Computed values

Mg2RhPt5 in Pbam; r2SCAN; ħω_p (intraband, unscreened) 5.64 eV; smallest principal Drude plasma energy ħω_p 5.48 eV; lowest bulk plasmon energy 20.09 eV; Q_LSP (−ε′/ε″) at 633 nm 0.67; α_s (opaque sample) 28 %; luminous transmittance of a 10 nm thick film 19 %
AlPt₁₂Mn₃ in P4/mmm; r2SCAN; formation enthalpy -0.6 eV per atom
K₂FeSO₄F₃ in Pbcn, (100) facet, K-terminated, with F beneath; r2SCAN+U; occupied surface-state energy referenced to the valence band top 0.11 eV; direction-averaged surface stress (tensile positive) 0.1 N/m
In₄Pd₂Ir in I4/mmm; r2SCAN; absorptive part of the interband relative permittivity at 3 eV 12; absorptive part of the interband relative permittivity at 5 eV 8.0
BaTlSeBr in R3̄m; r2SCAN + spin-orbit coupling; E_g (r2SCAN+SOC) 2.07 eV
Cs2Ga2BiAsO in Cm; PBEsol; CBM effective mass 0.22 m_0
Ba6PdCu in P-31c; r2SCAN; formation enthalpy -0.2 eV per atom
inverse Heusler AlCoFe₂; r2SCAN; Bader partial charge averaged over Fe sites -0.33 e; Bader partial charge averaged over Co sites -1.09 e; Bader partial charge averaged over Al sites 1.74 e
Al₃Au₆Sr₂ in R3̄c; r2SCAN; N(E_F) including spin-orbit coupling 0.38 per eV per atom
PdBa₄Se₅ in I4/m; HSE06; computed direct band gap 0.94 eV; mass density 5.31 g/cc
Pa₂CeO₇ in R3̄m; r2SCAN; formation energy relative to the convex hull 0.0 meV atom⁻¹; atomisation energy per atom 7.47 eV per atom; mass density 8.76 g/cc; heat of formation with spin-orbit effects included -3.829 eV per atom
a-O₆₆.₆₇Zr₃₃.₃₃, N substituting for O, averaged over sites, E_F = E_VBM, relative to N₂ and O₂ molecules; HSE06 (remark: this method failed its lab check; a learned potential made the glass); formation energy for q = +1 2.77 eV; formation energy for q = 0 5.43 eV; formation energy for q = -1 7.40 eV
1L-GeS contacted by W(110); r2SCAN+rVV10 (remark: the sheet didn't stay whole); work of adhesion W_adh for rigid separation 3.223 J m⁻²; interfacial spacing 2.23 angstrom; contact work function 4.910 eV; ΔE_vac on adding the sheet -0.276 eV
Fm-3m LaMg3(111) on C2/m MgV2O6(001); r2SCAN+rVV10; shortest interatomic distance across the interface 1.93 angstrom; interface dipole -2.06 eV
Pb₂GaTlKCs in Pm, 2/2 SL; r2SCAN; formation enthalpy -0.2 eV per atom
Sn₃Pd₄YSr₂ in P4̄m2; r2SCAN; EFG tensor eigenvalue V_zz for Sr 2.04 ×10²¹ V/m²; strontium electric field gradient (EFG) asymmetry parameter 0.38; abs(C_Q) for Sr 15.1 MHz; position of the highest-frequency peak in the strontium NQR spectrum 2.48 MHz; EFG tensor eigenvalue V_zz for Y 8.96 ×10²¹ V/m²; yttrium electric field gradient (EFG) asymmetry parameter 0.00